With DFT-r2SCAN, we obtain for Mg2Rh4Si3 (space group Cmce) a reflectivity (450 nm) of 48 %, a reflectivity (550 nm) of 47 %, a reflectivity (633 nm) of 53 % and a reflectivity (650 nm) of 54 %.

Calculations on AuSc₃C (space group Imma, #74) with DFT-r2SCAN yield a reflectivity (450 nm) of 43 %, a reflectivity (550 nm) of 45 %, a reflectivity (633 nm) of 41 % and a reflectivity (650 nm) of 41 %.

With r2SCAN+rVV10, we obtain for SnAu₂BaSb (space group I4̄m2, #119) a reflectivity (450 nm) of 41 %, a reflectivity (550 nm) of 49 %, a reflectivity (633 nm) of 65 % and a reflectivity (650 nm) of 66 %.

With DFT-r2SCAN, we obtain for Ga₂InAuBa (space group Imm2, #44) a reflectivity (450 nm) of 53 %, a reflectivity (550 nm) of 55 %, a reflectivity (633 nm) of 60 % and a reflectivity (650 nm) of 60 %.

Calculations on Ni4GaGe (space group Pmc21) with DFT-r2SCAN yield a reflectivity (450 nm) of 45 %, a reflectivity (550 nm) of 54 %, a reflectivity (633 nm) of 59 % and a reflectivity (650 nm) of 60 %.

Calculations on GaAuMgCa (space group Amm2, #38) with DFT-r2SCAN yield a reflectivity (450 nm) of 61 %, a reflectivity (550 nm) of 55 %, a reflectivity (633 nm) of 52 % and a reflectivity (650 nm) of 53 %.

With DFT-r2SCAN, we obtain for PdIr₃Sr₂Sb₄ (space group P4̄m2, #115) a reflectivity (450 nm) of 37 %, a reflectivity (550 nm) of 41 %, a reflectivity (633 nm) of 51 % and a reflectivity (650 nm) of 55 %.

Calculations on Hf4C2N (space group C2/m) with DFT-r2SCAN yield a reflectivity (450 nm) of 39 %, a reflectivity (550 nm) of 38 %, a reflectivity (633 nm) of 42 % and a reflectivity (650 nm) of 43 %.

Calculations on Cu₂NiMn (space group I4/mmm, #139) with DFT-r2SCAN yield a reflectivity (450 nm) of 56 %, a reflectivity (550 nm) of 56 %, a reflectivity (633 nm) of 55 % and a reflectivity (650 nm) of 54 %.

Calculations on Zn₂PdTi₃ (space group P4mm, #99) with DFT-r2SCAN yield a reflectivity (450 nm) of 48 %, a reflectivity (550 nm) of 59 %, a reflectivity (633 nm) of 58 % and a reflectivity (650 nm) of 57 %.

With DFT-r2SCAN, we obtain for Zn₆AuAg₅ (space group Cmmm, #65) a reflectivity (450 nm) of 57 %, a reflectivity (550 nm) of 62 %, a reflectivity (633 nm) of 81 % and a reflectivity (650 nm) of 86 %.

With DFT-r2SCAN, we obtain for Cu₂BaSi₂ (space group Cmcm, #63) a reflectivity (450 nm) of 44 %, a reflectivity (550 nm) of 47 %, a reflectivity (633 nm) of 53 % and a reflectivity (650 nm) of 54 %.

Calculations on ZnAuBa₂ (space group Amm2, #38) with DFT-r2SCAN yield a reflectivity (450 nm) of 40 %, a reflectivity (550 nm) of 59 %, a reflectivity (633 nm) of 69 % and a reflectivity (650 nm) of 70 %.

Calculations on AgCu₃ (space group P2₁/m, #11) with DFT-r2SCAN yield a reflectivity (450 nm) of 60 %, a reflectivity (550 nm) of 68 %, a reflectivity (633 nm) of 75 % and a reflectivity (650 nm) of 77 %.

With DFT-r2SCAN, we obtain for Nb4CN (space group C2/m) a reflectivity (450 nm) of 52 %, a reflectivity (550 nm) of 52 %, a reflectivity (633 nm) of 52 % and a reflectivity (650 nm) of 53 %.

With DFT-r2SCAN, we obtain for LaMgPdSi2 (space group I-4m2) a reflectivity (450 nm) of 44 %, a reflectivity (550 nm) of 45 %, a reflectivity (633 nm) of 45 % and a reflectivity (650 nm) of 46 %.